Calculated properties

- Cd2SnGeP4 (space group I-4, tetragonal), point defect In_Cd, site 2a at 0 0 0, in the growth that favours it most: r2SCAN with HSE06 band edges (remark: further charges may be stable) formation energy with the Fermi level at midgap -0.01 eV
- BaZrO3 (space group I4/mcm, tetragonal), point defect O_i, in the growth that favours it most: r2SCAN with HSE06 band edges (remark: further charges may be stable) formation energy with the Fermi level at midgap 2.08 eV
- chalcopyrite AgGaSe2 (space group I-42d), N on Se's site, in the growth that favours it most: r2SCAN with HSE06 band edges (remark: further charges may be stable) formation energy with the Fermi level at midgap 2.54 eV
- wurtz-stannite Ag2CdGeS4, point defect Li_Cd, in the growth that favours it most: r2SCAN with HSE06 band edges formation energy with the Fermi level at midgap -0.01 eV
- K6Si2O7 (space group P2_1/c, monoclinic), point defect C_O, site 2a at 0 0 0, in the growth that favours it most: r2SCAN with HSE06 band edges formation energy with the Fermi level at midgap 3.20 eV
- Cu2TiSe3 (space group C2/m, monoclinic), point defect Ti_Cu, site 4i at 0.04 0 0.16, in the growth that favours it most: r2SCAN with HSE06 band edges (remark: further charges may be stable) formation energy with the Fermi level at midgap 1.04 eV
- CaCuAs (space group P63/mmc), Ca vacancy, in the growth that favours it most: r2SCAN with HSE06 band edges formation energy with the Fermi level at midgap -0.19 eV
- bytízite (Cu3SbSe3), point defect Te_Sb, in the growth that favours it most: r2SCAN with HSE06 band edges (remark: further charges may be stable) formation energy with the Fermi level at midgap 1.11 eV